Compound  Symmetry  Case  Functional  Remark  Result
CuGa₂PSe₂  I4̄m2  -  SevenNet-0 (machine-learned potential)  -  volume per atom 21.9 A^3/atom
CaLaAgTe₃  P2₁/m  -  DFT-PBEsol  -  m_e* 0.38 m_0
GeAt2  P63mc  -  DFT-PBEsol  -  hole effective mass (harmonic mean over directions) 1.125 m_0
K4Er3ScO8  R-3m  F on O's site, site 18h at 0.16 0.84 0.56  r2SCAN with HSE06 band edges  further charges may be stable  unpaired electron count at charge +1 0.00; unpaired electron count at charge 0 1
KNaIrF₆  P312  -  DFT (r2SCAN)  -  magnitude of the Na quadrupole coupling constant 1.68 MHz; max. NQR freq. (Na) 0.841 MHz; EFG V_zz (F) 16.5 ×10²¹ V/m²; η of the EFG at F 0.24
ZnFe₄F₁₂  C2/m  -  r2SCAN+U shifted to the HSE06 gap  -  refractive index at 589 nm normal to the bc plane 1.57; refractive index n_b at 589 nm 1.57; index of refraction along c at a wavelength of 589 nm 1.66
Sc4SnSe2S  Imma  -  HISS  -  volume per atom 20.8 A^3/atom
VMo₇  R3̄m  -  DFT (r2SCAN)  -  ΔH_f -0.06 eV atom⁻¹